Lu2Ti4O11 in No. 15, substitutional chromium impurity at the titanium site (Cr(Ti)), at (0.11, 0.02, 0.82), Wyckoff 8f, defect E_form minimized over allowed chemical potentials by r2SCAN with HSE06 band edges (remark: further charges may be stable) -> formation energy with Fermi level at valence band top (charge +2) -3.44 eV, formation energy with Fermi level at valence band top (charge +1) -1.88 eV, formation energy with Fermi level at valence band top (charge 0) 0.28 eV, formation energy with Fermi level at valence band top (charge -1) 3.10 eV, formation energy with Fermi level at valence band top (charge -4) 17.94 eV